First-principles data

crystal, space group, functional, result
Sr₂MgIr₂Ga, "Ibam, No. 72", r2SCAN meta-GGA, absorptive part of the interband relative permittivity at 3 eV 12; absorptive part of the interband relative permittivity at 5 eV 3.3
La₃RhPd₂In₃, "P6̄2m, No. 189", r2SCAN meta-GGA, absorptive part of the interband relative permittivity at 3 eV 11; absorptive part of the interband relative permittivity at 5 eV 7.7
LiY₆In₅, "Cmmm, No. 65", r2SCAN meta-GGA, absorptive part of the interband relative permittivity at 3 eV 12; absorptive part of the interband relative permittivity at 5 eV 5.4
Zr₂TiAgC, "P4/mmm, No. 123", r2SCAN meta-GGA, absorptive part of the interband relative permittivity at 0.5 eV 15; absorptive part of the interband relative permittivity at 0.75 eV 20; absorptive part of the interband relative permittivity at 1 eV 21; absorptive part of the interband relative permittivity at 1.25 eV 19; absorptive part of the interband relative permittivity at 1.5 eV 22; absorptive part of the interband relative permittivity at 2 eV 16